First-principles data

Within HSE06 hybrid DFT, Sr16Y8Ta7SbO48 [No. 87] is found to have a computed band gap of 5.49 eV.
Within r2SCAN meta-GGA, the Fe3Rh4 (20-1) surface [No. 12] is found to have a work function of 4.42 eV.